Simulation summary

Task: estimate the r2SCAN result for Ti3AsSe3 (P63/m).
Answer: root mean square Fermi velocity 2.11 10⁵ m/s and ω_p,max/ω_p,min 1.52

Q: What does PBE give for Ni2SeS (P-6m2) (+3.6% shear strain between [1-100] and [0001])?
A: The mean Fermi speed is 3.667 10⁵ m/s, the E(ε) − E(0) is 0.029 meV/atom and the σ_shear is 0.087 GPa.

Task: estimate the r2SCAN result for La2YAlC (P4/mmm).
Answer: ρ 5.02 g/cm3, energy above the lowest-energy combination of other phases 61 meV/atom, cohesive energy E_c 4.97 eV atom⁻¹ and Fermi-level density of states 0.42 per eV per atom

Q: What does PBEsol give for Fe₃Rh (Fm-3m)?
A: The phonon-limited electrical resistivity at 300 K in the lowest-resistivity direction is 7.36 uOhm cm, the mean spin polarisation of the phonon-limited current is 74 %, the magnitude of the average transport spin polarization (electron–phonon scattering only) is 74 % and the maximum current spin polarization in any direction (electron–phonon scattering only) is 74 %.

Task: estimate the PBEsol result for InAlNSb (R3m).
Answer: lowest optical phonon frequency at Γ (imaginary shown as negative) 65.00 cm⁻¹, phonon-limited basal-plane resistivity at 300 K 37.07 uOhm cm, e-ph resistivity at 300 K (I ∥ c) 57.83 uOhm cm, electron-phonon coupling parameter 0.391 and average distance an electron travels between collisions at 300 K 9.468 nm

Task: estimate the Stillinger-Weber (force field) result for zinc-blende ZnS (F-43m) (under biaxial strain of -3% in the (001) plane, other dimensions fixed).
Answer: E(ε) − E(0) 26.56 meV/atom and average in-plane normal stress (+ tensile, − compressive) -8.876 GPa

Task: estimate the r2SCAN result for ScNbO₄ (I4₁/amd).
Answer: E_form -3.18 eV atom⁻¹

Task: estimate the r2SCAN result for TiNiP (P-62m).
Answer: E_form -1.09 eV atom⁻¹

Q: What does r2SCAN give for PtRhO₄ (P2/m)?
A: The E_form is -0.78 eV atom⁻¹.

Q: What does r2SCAN+rVV10 give for GdFeSi (P4/nmm)?
A: The total magnetic moment per atom is 1.80 μB per atom.
When it is measured, the saturation moment per atom is 2.37 μB (PbFCl type).

Task: estimate the PBE result for CsMg₄Bi₃ (P4/mmm).
Answer: E_form -0.38 eV atom⁻¹

Q: What does PBEsol give for Ta₂VCN₂ (P3m1) (remark: doubtful)?
A: The c-axis resistivity–mean free path product is 112.8 10⁻¹⁶ Ω m².